Computed values

Li6Tl3In in P21/m, #11 was studied in r2SCAN, where its cell volume V (20 atoms) equals 388.0 Å³.
Nb2O5 in Pbam was studied in MACE-MPA-0 (machine-learned potential), where its cell volume V (Z = 2) equals 248.1 Å³.
Within PET-OMat-S (machine-learned potential), In4NPAs2 in Cm, #8 is found to have a cell volume V (32 atoms) of 798.2 Å³.
Within SevenNet-l3i5 (machine-learned potential), PbBiO3 in Pm-3m, #221 is found to have a cell volume V (5 atoms) of 83.40 Å³ and a volume per atom of 16.68 Å³.
MgFe2O3 in P-3m1, #164 was studied in HSE06, where its cell volume V equals 58.92 Å³ and its number of atoms in the cell equals 6.
AlFe2Co3 in P-3m1, #164 was studied in PBEsol, where its cell volume V equals 66.52 Å³ and its number of atoms in the cell equals 6.
Within PET-OMAD-S (machine-learned potential), ordered MgS0.4Se0.2Te0.4 in Cm, #8 is found to have a cell volume V of 542.6 Å³ and a number of atoms in the cell of 20.
Within PBE+U, NiCrPO5 in C2/c, #15 is found to have a cell volume V (Z = 4) of 354.6 Å³.
Within r2SCAN, KCuCr2S4 in C2, #5 is found to have a cell volume V (Z = 2) of 287.2 Å³.
Within r2SCAN, KRaAmWO6 in F-43m, #216 is found to have a cell volume V of 617.2 Å³ and a number of atoms in the cell of 40.
Within SevenNet-l3i5 (machine-learned potential), Er (erbium) in P63/mmc, #194 is found to have a cell volume V of 61.90 Å³, a number of atoms in the cell of 2 and a volume per atom of 30.95 Å³.
Mg3BiAs2P in P3m1, #156 was studied in r2SCAN+rVV10, where its cell volume V (Z = 10) equals 1590 Å³.
Within r2SCAN, Nb2Ni9Pd in P4/mmm, #123 is found to have a cell volume V (Z = 1) of 143.0 Å³.
Within PET-OMAD-S (machine-learned potential), B2 MgLa is found to have a cell volume V of 60.08 Å³ and a number of formula units Z of 1.
Within vdW-DF3-opt1, Mn (manganese) in P63/mmc, #194 is found to have a cell volume V of 62.35 Å³, a number of atoms in the cell of 6 and a volume per atom of 10.39 Å³.
In3PAsSb in Imm2, #44 was studied in PET-OMAD-S+D3(BJ) (machine-learned potential), where its cell volume V equals 339.6 Å³ and its number of formula units Z equals 2.